PBE gives B1 YN a conventional cell volume of 118.4 Å³, a number of formula units Z of 4 and a volume per atom of 14.80 Å³.
HSE06+D3 gives Li2Ba2SiH2 (P-3m1) a volume of the unit cell of 141.3 Å³, a number of formula units Z of 1 and a volume per atom of 20.19 Å³.
r²SCAN predicts that Zr2VIr3 (P6_3/mmc) has a unit cell volume (Z = 2) of 198.5 Å³ and a volume per atom of 16.54 Å³.
PBEsol gives Ru6SiSb (P4/mmm) a cell volume of 112.3 Å³ and a number of atoms in the cell of 8.
r²SCAN predicts that PmMgGe (I4/mmm) has a volume of the unit cell of 282.1 Å³ and a number of atoms in the cell of 12.
PET-OMat-S (machine-learned potential) gives NaTaO3 (Cmmm) a conventional cell volume of 263.9 Å³, a number of formula units Z of 4 and a volume per atom of 13.19 Å³.
HSE06 predicts that KBiNb2O7 (P1) has a unit cell volume of 332.6 Å³, a number of formula units Z of 2 and a volume per atom of 15.12 Å³.
r²SCAN gives ScAl3N4 (Amm2) a unit cell volume of 182.6 Å³ and a number of atoms in the cell of 16.